Within DFT (PBE), zinc(II) oxide is found to have a cell volume V of 49.64 Å³, a number of formula units Z of 2 and a volume per atom of 12.41 Å³.
BaLa2Co3O9 in P-1 was studied in r2SCAN+U, where its cell volume V equals 359.4 Å³ and its number of atoms in the cell equals 30.
Within r2SCAN+rVV10, TlCr2Te4 in R-3m, rhombohedral is found to have a cell volume V (hexagonal axes, Z = 3) of 569.7 Å³.
SrAgZn2Al in Imm2, orthorhombic was studied in r2SCAN meta-GGA, where its cell volume V equals 211.0 Å³, its number of formula units Z equals 2 and its volume per atom equals 21.10 Å³.